r²SCAN predicts that the (10-1) surface of Sc4SiTe3 (P2/c) has a surface energy of 0.53 J/m2. HSE predicts that rhombohedral PbTi(BO3)2 (R-3, rhombohedral) has an energy of formation of -2.46 eV/atom. HSE gives trigonal RbPbLaCl6 (P-31c, trigonal) a calculated band gap of 5.72 eV. r2SCAN+rVV10 predicts that rutile nickel dioxide has a density of 5.822 g/cm³, a mean distance to the nearest neighbour of 1.837 Å, a lattice constant a of 4.248 Å, a lattice constant c of 2.866 Å and a shortest distance from Ni to another atom of 1.837 Å. HSE predicts that orthorhombic Sr2MgSb2 (Cmc2_1, orthorhombic) ([001] axis strained uniaxially by -2.4%) has a lowest optical phonon at the zone centre (negative if imaginary) of 61.40 cm⁻¹. r²SCAN gives trigonal Al3B3As4Sb2 (P3m1, trigonal) a lowest optical phonon at the zone centre (negative if imaginary) of 43.82 cm⁻¹. r2SCAN+rVV10 predicts that a (100)-oriented orthorhombic CuHg2Te3 surface (Imm2, orthorhombic) has a work function of 5.31 eV. r²SCAN gives cubic Ca8PtN4 (F-43m, cubic) a mean Bader basin volume (Ca) of 15.9 Å³, a mean Bader basin volume (Pt) of 50.3 Å³ and a mean Bader basin volume (N) of 23.8 Å³. r2SCAN+U predicts that triclinic Sr2ZrVO6 (P-1, triclinic) has a mean spins with what they induce (V) of 1 μB. r²SCAN predicts that rhombohedral MgInGaO4 (R3m, rhombohedral) (remark: signs depend on the cell's orientation) has a Pockels coefficient (r33) of -2.33 pm/V, a Pockels coefficient (r51) of 0.64 pm/V, a Pockels coefficient (r22) of 0.25 pm/V and a Pockels coefficient (r13) of -0.18 pm/V. r²SCAN predicts that trigonal AlSiO3 (P-31m, trigonal) (for T = 300 K) has a median free path (heat carriers) of 140 nm, a median speed (heat carriers) of 6.0 km/s and a median lifetime (heat carriers) of 24 ps. r2SCAN+rVV10 gives monoclinic CuNbO3 (C2/m, monoclinic) a net moment of 0.00 μB/atom. r2SCAN + spin-orbit coupling gives mobile electrons in tetragonal BiCuOSe (bismuth copper oxyselenide) (P4/nmm, tetragonal) (remark: The undoped crystal's own electrons and holes change the coefficient by 10 μV/K or more up to 10¹⁸ per cm³ at 300 K, up to 10¹⁹ at 600 K and up to 10²⁰ at 900 K, and the second set's often at heavier doping and lower temperature too. Those values hang on the gap, and on giving electrons and holes the same relaxation time. r2SCAN usually makes a gap too narrow. HSE06 gives these bands a gap of 0.72 eV) a Seebeck coefficient at 600 K (doping 1e+18 per cm³) of -125 μV/K, a Seebeck coefficient at 600 K (doping 1e+19 per cm³) of -174 μV/K and a Seebeck coefficient at 600 K (doping 1e+20 per cm³) of -121 μV/K. HSE06 + spin-orbit coupling gives holes in RbIn3Cr2O8(OH)6 (R-3m) a Seebeck coefficient at 300 K (doping 1e+18 per cm³) of 573 μV/K, a Seebeck coefficient at 300 K (doping 1e+19 per cm³) of 375 μV/K, a Seebeck coefficient at 300 K (doping 1e+20 per cm³) of 182 μV/K and a Seebeck coefficient at 300 K (doping 1e+21 per cm³) of 20 μV/K. GGA-PBEsol predicts that Hf2RuAl3 (R-3m) has a density of states within about 0.2 eV of the Fermi level of 0.812 states/eV per atom, a shear modulus (Hill average) of 88.63 GPa, a Young's modulus (Hill average) of 222.8 GPa, an elastic constant C11 of 257.3 GPa, an elastic constant C12 of 98.99 GPa and an elastic constant C13 of 93.90 GPa. r²SCAN predicts that monoclinic Cu3Ag (C2/m, monoclinic) has a nearest neighbours (Cu–Cu) of 2.53 Å and a nearest neighbours (Cu–Ag) of 2.62 Å. r2SCAN+rVV10 gives rhombohedral NaAc2PaSe6 (R3, rhombohedral) a field gradient Vzz (Na) of 0.24 ×10²¹ V/m², a field gradient's asymmetry (Na) of 0.00, a quadrupole coupling size (Na) of 0.600 MHz, a highest NQR line (Na) of 0.300 MHz, a field gradient Vzz (Pa) of 1.48 ×10²¹ V/m² and a field gradient's asymmetry (Pa) of 0.00. r2SCAN+rVV10 gives monoclinic Zn3CoTe5 (P2_1, monoclinic) a density of 6.25 g/cm³, an energy above competing phases of 55 meV/atom and a states at Fermi level of 0.10 per eV per atom. r²SCAN gives Sr2Cu2Ga3 (C2/m) a quadrupole coupling size (Cu) of 13.1 MHz and a highest NQR line (Cu) of 6.56 MHz. AMSET without the carriers' screening of phonons (r2SCAN's bands fitted to HSE06's, with spin-orbit coupling) gives Bi4Te3S3 (R3m) a mobility of electrons at 600 K by AMSET of 22 cm²/(V s), a Seebeck coefficient with 10¹⁹ electrons per cm³ at 600 K by AMSET of -39 μV/K, a mobility of electrons at 600 K by AMSET along the second-best axis of 31 cm²/(V s), a rate at which polar phonons scatter electrons in the pure crystal at 600 K of 156.5 per ps, a share of polar phonons in the pure crystal's scattering of electrons at 600 K of 84 % and a conductivity with 10¹⁹ electrons per cm³ at 600 K by AMSET of 76 S/cm. r²SCAN predicts that orthorhombic Sc6CoPt5 (Cmmm, orthorhombic) has a field gradient Vzz (Co) of -0.44 ×10²¹ V/m², a field gradient's asymmetry (Co) of 0.41, a quadrupole coupling size (Co) of 4.46 MHz and a highest NQR line (Co) of 0.939 MHz. r²SCAN gives Ni12ZnGa3 (P4/mmm) a magnetisation of 0.28 T and a spin polarisation at Fermi level of -58 %. HSE predicts that trigonal AlSnIrO6 (P-31c, trigonal) has a sizes of the largest moments within atomic spheres (Ir) of 0.87 μB and a sizes of the largest moments within atomic spheres (O) of 0.13 μB. r2SCAN with HSE06 band edges predicts that an aluminum interstitial (Al_i) in scandium aluminate perovskite (Pnma, orthorhombic) (remark: further charges may be stable) has a zero phonon line (hole capture at charge +2) of 4.72 eV, a relaxation energy (hole capture at charge +2) of 1.25 eV, a mean phonon energy (hole capture at charge +2) of 69 meV, a lower bound on the Huang Rhys factor (hole capture at charge +2) of 18.3, a classical barrier to nonradiative capture (hole capture at charge +2) of 2.39 eV and an emission peak if radiative (hole capture at charge +2) of 3.47 eV. r²SCAN gives cubic KNpF6 (Fm-3m, cubic) a magnetisation of 0.11 T. r2SCAN with HSE06 band edges gives O vacancy in BaLa2O4 (Fd-3m) (remark: further charges may be stable) a zero phonon line (hole capture at charge +1) of 2.66 eV, a relaxation energy (hole capture at charge +1) of 0.61 eV, a mean phonon energy (hole capture at charge +1) of 50 meV, a lower bound on the Huang Rhys factor (hole capture at charge +1) of 12.2, a classical barrier to nonradiative capture (hole capture at charge +1) of 1.73 eV and an emission peak if radiative (hole capture at charge +1) of 2.05 eV. r²SCAN predicts that Ca6AgGa2 (P42/mnm) has an absorption of a small sphere in water (400 to 700 nm) of 36 μm²/μm³ and an absorption of a small sphere in water (700 to 1350 nm) of 4.4 μm²/μm³. r²SCAN predicts that amorphous Mg2Ta2O7 on GaN (remark: a learned potential made the glass) has an insulator density of 5.99 g/cm³ and an insulator's optical permittivity of 3.49. r2SCAN+U predicts that monoclinic CeTa3O9 (C2/m, monoclinic) has an electrons per atom (filled shells, Ce 5d) of 1.0, a band centre from the valence band top (filled shells, Ce 5d) of -5.15 eV, an electrons per atom (filled shells, Ce 4f) of 1.2, a band centre from the valence band top (filled shells, Ce 4f) of -0.28 eV, an electrons per atom (filled shells, Ta 5d) of 2.3 and a band centre from the valence band top (filled shells, Ta 5d) of -6.01 eV. r²SCAN gives orthorhombic Ca6PdZn5 (Cmmm, orthorhombic) an elastic constant (C11) of 73.4 GPa, an elastic constant (C12) of 17.0 GPa, an elastic constant (C13) of 28.8 GPa, an elastic constant (C22) of 72.1 GPa, an elastic constant (C23) of 29.5 GPa and an elastic constant (C33) of 61.2 GPa. r2SCAN+rVV10 gives a (20-1)-oriented monoclinic Ba3Mg2As4 surface (C2/m, monoclinic) (terminated by a half layer of Ba over As) an outer atoms move out from slab middle (Ba) of -0.27 Å. r²SCAN predicts that monoclinic BaMoS3 (P2_1/m, monoclinic) has a calculated band gap of 0.50 eV.